DFT results

Within HSE06, Pt6GaSn [Fm-3m] (at 9 GPa) is found to have an electronic DOS in a window of about ±0.2 eV centered on the Fermi energy of 0.344 states/eV per atom.

V3Fe [Pm-3n] was studied in OFR2 (remark: doubtful), where its electronic DOS in a window of about ±0.2 eV centered on the Fermi energy equals 0.757 states/eV per atom.

BaZn2Al5(100) surface [Immm] (10.6 Å thick) was studied in r2SCAN+SOC, where its electronic DOS in a window of about ±0.2 eV centered on the Fermi energy equals 0.346 states/eV per atom.

NbRu2 [I4/mmm] (keeping the MoRu2 lattice) was studied in PBEsol, where its electronic DOS in a window of about ±0.2 eV centered on the Fermi energy equals 0.906 states/eV per atom, its average electron speed at the Fermi level equals 4.101 10⁵ m/s, its ħω_p (directional average) equals 6.162 eV, its intraband plasma energy for polarisation parallel to the basal plane equals 6.948 eV, its Drude ħω_p (c-axis component) equals 4.168 eV and its orientationally averaged ρλ figure of merit equals 7.029 10⁻¹⁶ Ω m².

hafnium monoxide (HfO) [P-62m] ([11-20] axis strained uniaxially by -1%) was studied in r2SCAN-L, where its electronic DOS in a window of about ±0.2 eV centered on the Fermi energy equals 0.018 states/eV per atom.

Within HSE06, CrB-type yttrium monosilicide [Cmcm] is found to have an electronic DOS in a window of about ±0.2 eV centered on the Fermi energy of 0.420 states/eV per atom and an average electron speed at the Fermi level of 5.526 10⁵ m/s.

Within OFR2, BaGa5 [P6/mmm] is found to have an electronic DOS in a window of about ±0.2 eV centered on the Fermi energy of 0.461 states/eV per atom.

Cu2Al3 [P-3m1] (+2% uniaxial strain along [11-20]) was studied in r2SCAN, where its electronic DOS in a window of about ±0.2 eV centered on the Fermi energy equals 0.220 states/eV per atom, its strain energy equals 3.034 meV/atom and its axial stress under uniaxial loading (tensile positive) equals 3.127 GPa.

Within LDA, CuSc2InN [P4/mmm] is found to have an electronic DOS in a window of about ±0.2 eV centered on the Fermi energy of 0.496 states/eV per atom.

Ti2VC3 [Immm] was studied in r2SCAN+SOC, where its electronic DOS in a window of about ±0.2 eV centered on the Fermi energy equals 0.321 states/eV per atom.

cubic BaMoO3 was studied in PBEsol, where its electronic DOS in a window of about ±0.2 eV centered on the Fermi energy equals 0.366 states/eV per atom, its Voigt–Reuss–Hill shear modulus equals 96.12 GPa, its E_VRH equals 248.2 GPa, its elastic constant C11 equals 341.9 GPa, its elastic constant C12 equals 126.3 GPa and its elastic constant C44 equals 89.05 GPa. As measured, it has a shear modulus of 94 GPa (cubic perovskite).

Hf2SiO [P63/mmc] (biaxial ε∥ = +0.5%, (0001) plane) was studied in r2SCAN+SOC, where its electronic DOS in a window of about ±0.2 eV centered on the Fermi energy equals 0.272 states/eV per atom, its strain energy equals 0.550 meV/atom and its average in-plane stress (σxx + σyy)/2 (tensile > 0) equals 1.215 GPa.

MgIr2Ga [Fm-3m] was studied in HSE12, where its electronic DOS in a window of about ±0.2 eV centered on the Fermi energy equals 0.183 states/eV per atom and its average electron speed at the Fermi level equals 13.29 10⁵ m/s.

Hg2PtCu3 [P-3m1] was studied in r2SCAN, where its electronic DOS in a window of about ±0.2 eV centered on the Fermi energy equals 0.308 states/eV per atom.

TaNb5 [C2/m] was studied in PBEsol, where its electronic DOS in a window of about ±0.2 eV centered on the Fermi energy equals 1.443 states/eV per atom, its Voigt–Reuss–Hill shear modulus equals 38.07 GPa, its E_VRH equals 106.9 GPa, its VRH Poisson's ratio equals 0.404, its longitudinal sound velocity vl (polycrystalline) equals 4.825 km/s and its polycrystalline shear wave velocity equals 1.934 km/s.

Cu3Ge [Pm-3m] (+0.75% shear strain between [001] and [110]) was studied in r2SCAN, where its electronic DOS in a window of about ±0.2 eV centered on the Fermi energy equals 0.296 states/eV per atom, its average electron speed at the Fermi level equals 10.35 10⁵ m/s, its strain energy equals 0.148 meV/atom and its shearing stress equals 0.524 GPa.